GeP2Se6 [R3, No. 146] | r²SCAN+rVV10 and r²SCAN (remark: signs depend on the cell's orientation) | piezoelectric charge constant (d11) 0.1 pC/N | piezoelectric charge constant (d14) -10.3 pC/N | piezoelectric charge constant (d15) 9.8 pC/N | piezoelectric charge constant (d22) -2.8 pC/N | piezoelectric charge constant (d31) -0.2 pC/N | piezoelectric charge constant (d33) 1.4 pC/N